Q: What does HSE06 give for C7H9BO3 [P2_1/c, No. 14]?
A: The calculated least direct gap is 4.62 eV and the calculated band gap with spin-orbit coupling is 4.62 eV.

Q: What does HSEsol give for the (010) face of Ba2AuSe [Pmmn, No. 59] (film 13.1 angstroms in thickness)?
A: The density of states within about 0.2 eV of the Fermi level is 0.570 states/eV per atom.

Q: What does r²SCAN+U give for Ni2FeSbO6 [R3, No. 146]?
A: The sizes of spin moments (with spin-orbit coupling, Ni) is 1.68 μB and the sizes of spin moments (with spin-orbit coupling, Fe) is 3.97 μB.

Q: What does r²SCAN+U give for YBiNi2O6 [R3, No. 146]?
A: The effective density of valence states at 300 K is 8.3e+20 per cm³, the distance to the next valence band of its spin is 0.10 eV and the distance to the valence top of the other spin is 0.06 eV.

Q: What does HSE06 give for Rb2NaNbSe4 [Fddd, No. 70]?
A: The calculated band gap is 2.76 eV.

Task: estimate the r²SCAN+U result for Sr4CoIr3O12 [P-1].
Answer: elastic constant (C25) -2.6 GPa, elastic constant (C34) -10.7 GPa, elastic constant (C35) -1.8 GPa and elastic constant (C36) 2.4 GPa

Task: estimate the HSE06 result for Re2CoSn3 [Cmmm, No. 65] (fixed Mn2CoSn3 cell).
Answer: net moment 0.51 μB per atom

Task: estimate the r²SCAN+rVV10 result for a-S60Sb22Se18.
Answer: density 3.575 g/cm³, Young's modulus 14.055 GPa and mean bond length 2.379 Å